First-principles data

B3 O9 Sr3 Y1 (R-3, no. 148), free carriers (electrons)
functional: r2SCAN + SOC
thermopower at 300 K for a doping level of 1e+18 cm⁻³: -419 uV/K
thermopower at 300 K for a doping level of 1e+19 cm⁻³: -227 uV/K
thermopower at 300 K for a doping level of 1e+20 cm⁻³: -77 uV/K
thermopower at 300 K for a doping level of 1e+21 cm⁻³: -11 uV/K

Si1 Sr1 Zn1 (P6_3/mmc, no. 194), p-type carriers
functional: r2SCAN + SOC
remark: The undoped crystal's own electrons and holes change the coefficient by 10 μV/K or more up to 10²⁰ per cm³ at 300 K, up to 10²⁰ at 600 K and up to 10²¹ at 900 K, and the second set's often at heavier doping and lower temperature too. Those values, of which some even have their sign reversed, hang on the overlap, and on giving electrons and holes the same relaxation time. r2SCAN can close a real gap. HSE06 gives these bands no gap
thermopower at 300 K for a doping level of 1e+21 cm⁻³: 15 uV/K

Ga2 O5 Zn2 (R3m, no. 160), p-type carriers
functional: r2SCAN + SOC
thermopower at 300 K for a doping level of 1e+18 cm⁻³: 703 uV/K
thermopower at 300 K for a doping level of 1e+19 cm⁻³: 505 uV/K
thermopower at 300 K for a doping level of 1e+20 cm⁻³: 310 uV/K
thermopower at 300 K for a doping level of 1e+21 cm⁻³: 130 uV/K

F2 Sr2 Te2 Zn1 (P-4m2, no. 115), free carriers (electrons)
functional: r2SCAN + SOC
thermopower at 300 K for a doping level of 1e+18 cm⁻³: -335 uV/K
thermopower at 300 K for a doping level of 1e+19 cm⁻³: -154 uV/K
thermopower at 300 K for a doping level of 1e+20 cm⁻³: -52 uV/K
thermopower at 300 K for a doping level of 1e+21 cm⁻³: -68 uV/K

Ce1 Hf7 O16 (P-1, no. 2), free carriers (electrons)
functional: HSE06
remark: The electrons are so heavy that they may hop rather than move in bands, which the calculation assumes
thermopower at 300 K for a doping level of 1e+18 cm⁻³: -754 uV/K
thermopower at 300 K for a doping level of 1e+19 cm⁻³: -556 uV/K
thermopower at 300 K for a doping level of 1e+20 cm⁻³: -357 uV/K
thermopower at 300 K for a doping level of 1e+21 cm⁻³: -155 uV/K